## Fe2Ba2Si2C (C2/m)
r²SCAN results
compression modulus: 44 GPa

## Y4N2S3 (C2/m)
r²SCAN results
compression modulus: 85 GPa

## Y6P3Se2S (C2/m)
r²SCAN results
compression modulus: 87 GPa

## Mg5Au6Ga (Immm)
r²SCAN results
compression modulus: 96 GPa

## AlBa3S4Cl (Pnma)
r²SCAN+rVV10 results
compression modulus: 46 GPa

## SnZnAg2S2Se2 (Fmm2)
GGA-PBEsol results
compression modulus: 61 GPa

## Cu3Si2 (R-3m)
PET-OMAD-S (machine-learned potential) results
compression modulus: 130 GPa

## YIr2O6 (P-31m)
r²SCAN results
compression modulus: 165 GPa

## β-GeS2 (P21/c)
r²SCAN+rVV10 results
compression modulus: 15 GPa
experiment: GeS2 (amorphous): bulk modulus = 13.5 GPa

## Co2PrAs2 (I4/mmm)
r²SCAN results
compression modulus: 108 GPa

## Al2NiY (Cmcm)
r²SCAN results
compression modulus: 97 GPa

## TmOF (P21/c)
r²SCAN results
compression modulus: 145 GPa

## PtNiAl3 (P3m1)
r²SCAN results
compression modulus: 154 GPa

## Sn2PtS3Se3 (P3m1)
rVV10 results
compression modulus: 42 GPa

## Al6TaHf (P4/mmm)
r²SCAN results
compression modulus: 128 GPa

## ZnAg2CaF8 (P-1)
r²SCAN results
compression modulus: 62 GPa